DFT results

Formula & Theory & Result \\
\hline
high-temperature BaGeO$_3$(001) with a hexagonal TaSi$_2$(0001) overlayer & r2SCAN+rVV10 & shortest interatomic distance across the interface 1.85 Å; dipole-induced potential shift at the interface 3.01 eV \\
tetragonal CuMnAs(001) with a B35 CoSn(0001) overlayer & r2SCAN+rVV10 & shortest interatomic distance across the interface 2.38 Å; ΔΦ (film relative to the substrate) 0.04 eV \\
trigonal SrZn$_2$P$_2$(0001) with a hexagonal YGa$_2$(11$\bar{2}$0) overlayer & r2SCAN+rVV10 & shortest interatomic distance across the interface 2.47 Å; dipole-induced potential shift at the interface -0.19 eV \\
cubic Si(111) with a cubic Fe(111) overlayer & r2SCAN+rVV10 & shortest interatomic distance across the interface 2.25 Å \\
monoclinic GeS$_2$(001) with a hexagonal Mg(10$\bar{1}$0) overlayer & r2SCAN+rVV10 & shortest interatomic distance across the interface 2.41 Å; dipole-induced potential shift at the interface -1.27 eV \\
cubic K$_2$Se(110) with a rhombohedral Sb(0001) overlayer & r2SCAN+rVV10 & shortest interatomic distance across the interface 3.06 Å; dipole-induced potential shift at the interface 1.42 eV \\
tetragonal ZnGeP$_2$(100) with a monoclinic Lu$_2$WO$_6$(100) overlayer & r2SCAN+rVV10 & shortest interatomic distance across the interface 1.64 Å \\
tetragonal LaCuOSe(100) with an orthorhombic PtGe$_2$(110) overlayer, fit 4 & r2SCAN+rVV10 & shortest interatomic distance across the interface 1.93 Å; dipole-induced potential shift at the interface 0.909 eV \\
monoclinic SrAl$_4$O$_7$(110) with an orthorhombic YGe$_3$(001) overlayer & r2SCAN+rVV10 & shortest interatomic distance across the interface 1.88 Å; dipole-induced potential shift at the interface 1.14 eV \\
cubic Ge(110) with a SiO$_2$(100) (P4$_1$2$_1$2) overlayer & r2SCAN+rVV10 & shortest interatomic distance across the interface 1.81 Å \\
high-temperature BaSiO$_3$(001) with a chalcopyrite MgGeP$_2$(001) overlayer & r2SCAN+rVV10 & shortest interatomic distance across the interface 1.95 Å \\
palmierite-type Sr$_3$V$_2$O$_8$(01$\bar{1}$5) with an orthorhombic YSi(111) overlayer & r2SCAN+rVV10 & shortest interatomic distance across the interface 2.28 Å; dipole-induced potential shift at the interface 0.548 eV \\
orthorhombic LaOS(111) with a cubic Fe(110) overlayer & r2SCAN+rVV10 & shortest interatomic distance across the interface 1.92 Å; dipole-induced potential shift at the interface 2.23 eV \\
hexagonal MoSe$_2$(0001) with a rhombohedral HgIn(01$\bar{1}$2) overlayer & r2SCAN+rVV10 & shortest interatomic distance across the interface 3.27 Å; dipole-induced potential shift at the interface -0.26 eV \\
hexagonal AlN(10$\bar{1}$0) with an orthorhombic PtSi(100) overlayer & r2SCAN+rVV10 & shortest interatomic distance across the interface 1.76 Å; dipole-induced potential shift at the interface 0.81 eV \\
cubic RbH(110) with a trigonal GeO$_2$(10$\bar{1}$1) overlayer & r2SCAN+rVV10 & shortest interatomic distance across the interface 0.98 Å \\